| Crystal | Symmetry | Functional | Electron effective mass [electron masses] |
|---|---|---|---|
| PbZn4S3Se2 | C2/m | r2SCAN | 0.19 |